Calculated properties

At the r²SCAN level, tetragonal HfCaLi2F8 [No. 82] (remark: signs depend on the cell's orientation) shows a linear electro-optic coefficient r51 of 0.78 pm/V, a linear electro-optic coefficient r13 of 0.32 pm/V, a linear electro-optic coefficient r63 of 0.24 pm/V and a linear electro-optic coefficient r41 of -0.16 pm/V.
At the r²SCAN and r²SCAN+rVV10 level, monoclinic Ag2BaSiSe2S2 [No. 5] (remark: signs depend on the cell's orientation) shows a linear electro-optic coefficient r32 of -2.64 pm/V, a linear electro-optic coefficient r43 of -2.54 pm/V, a linear electro-optic coefficient r12 of 2.51 pm/V, a linear electro-optic coefficient r61 of 2.21 pm/V, a linear electro-optic coefficient r22 of 0.88 pm/V and a linear electro-optic coefficient r63 of -0.52 pm/V.
According to r²SCAN, Ag2MgSiS4 [I-4] (remark: signs depend on the cell's orientation) has a linear electro-optic coefficient r41 of -1.74 pm/V, a linear electro-optic coefficient r63 of -1.64 pm/V, a linear electro-optic coefficient r51 of 0.19 pm/V and a linear electro-optic coefficient r13 of 0.15 pm/V.
According to r²SCAN, Ca4GeS5 [I4] (remark: signs depend on the cell's orientation) has a linear electro-optic coefficient r33 of -8.50 pm/V, a linear electro-optic coefficient r51 of -7.99 pm/V, a linear electro-optic coefficient r41 of 1.35 pm/V and a linear electro-optic coefficient r13 of -1.19 pm/V.
According to r²SCAN, monoclinic V2TiBi6O16 [No. 5] (remark: signs depend on the cell's orientation) has a linear electro-optic coefficient r41 of 1.45 pm/V and a linear electro-optic coefficient r52 of -0.34 pm/V.
At the r²SCAN and r²SCAN+rVV10 level, monoclinic GeTaF7 [No. 4] (remark: signs depend on the cell's orientation) shows a linear electro-optic coefficient r41 of 0.45 pm/V and a linear electro-optic coefficient r43 of -0.14 pm/V.
At the r²SCAN level, orthorhombic SrGeOS2 [No. 19] (remark: signs depend on the cell's orientation) shows a linear electro-optic coefficient r63 of 1.47 pm/V, a linear electro-optic coefficient r41 of 1.02 pm/V and a linear electro-optic coefficient r52 of -0.17 pm/V.
According to r²SCAN, monoclinic Cd2Ge2AsP3 [No. 5] (remark: signs depend on the cell's orientation) has a linear electro-optic coefficient r61 of 3.41 pm/V, a linear electro-optic coefficient r43 of -3.39 pm/V, a linear electro-optic coefficient r12 of 3.38 pm/V, a linear electro-optic coefficient r32 of -3.37 pm/V, a linear electro-optic coefficient r41 of -2.84 pm/V and a linear electro-optic coefficient r52 of -2.63 pm/V.
According to r²SCAN and r²SCAN+rVV10, triclinic Ag2BaGeSeS3 [No. 1] (remark: signs depend on the cell's orientation) has a linear electro-optic coefficient r43 of -3.63 pm/V, a linear electro-optic coefficient r53 of -3.00 pm/V, a linear electro-optic coefficient r11 of 2.75 pm/V, a linear electro-optic coefficient r22 of 2.20 pm/V, a linear electro-optic coefficient r62 of -1.77 pm/V and a linear electro-optic coefficient r21 of -1.72 pm/V.
According to r²SCAN, GeSi3O8 [P3221] (remark: signs depend on the cell's orientation) has a linear electro-optic coefficient r11 of -0.45 pm/V and a linear electro-optic coefficient r41 of -0.15 pm/V.
According to r²SCAN, Nb12MoO33 [P1] (remark: signs depend on the cell's orientation) has a linear electro-optic coefficient r63 of 0.11 pm/V, a linear electro-optic coefficient r52 of 0.08 pm/V, a linear electro-optic coefficient r61 of 0.05 pm/V, a linear electro-optic coefficient r12 of 0.03 pm/V, a linear electro-optic coefficient r42 of 0.02 pm/V and a linear electro-optic coefficient r32 of -0.02 pm/V.
At the r²SCAN level, irarsite (IrAsS) [No. 198] (remark: signs depend on the cell's orientation) shows a linear electro-optic coefficient r41 of 0.10 pm/V.